Q: What does HISS give for Mo₂Ta₂S₅Te₃ [P3m1] (remark: doubtful; another spin order may be lower)?
A: The net magnetic moment per f.u. is 1.47 μB.

Task: estimate the r²SCAN result for Ni₃Ir₂P₃ [I4/mmm].
Answer: magnetic moment 0.00 μB/formula unit

Task: estimate the HISS result for BaSrCaFeO₆ [P4₂/mmc] (remark: another spin order may be lower).
Answer: magnetic moment per formula unit 4.0 μB

Q: What does PBEsol give for MnCo₂Pb [Fm-3m]?
A: The total spin moment per formula unit is 5.12 μB.

Task: estimate the MS-B86bl result for CrCoPd₆ [P4/mmm] (remark: not the ground state).
Answer: total magnetic moment 5.98 μB per formula unit

Q: What does r²SCAN give for LiHoMgWN₄ [Pna2₁] (remark: 4f moments left out)?
A: The magnetic moment is 0.00 μB/formula unit.

Q: What does AM05 give for Ag4Co [I4/m] (remark: another spin order may be lower)?
A: The total spin moment is 1.67 μB per formula unit.

Task: estimate the r²SCAN+rVV10 result for RbHCl₂ [I4/mcm].
Answer: net magnetic moment per f.u. 0.00 μB

Task: estimate the MS-PBEl result for CoPd₂Ni₂ [I4mm] (remark: another spin order may be lower).
Answer: net moment per formula unit 4.13 μB

Q: What does r²SCAN+rVV10 give for BaMgSn₂Se₆ [P2₁2₁2₁]?
A: The net magnetic moment is 0.00 μB per formula unit.

Task: estimate the r²SCAN result for rock-salt CsH [Fm-3m].
Answer: total magnetic moment 0.00 μB per formula unit

Q: What does PBEsol give for LaZn₂In₄ [Cmmm]?
A: The net magnetic moment is 0.00 μB/formula unit.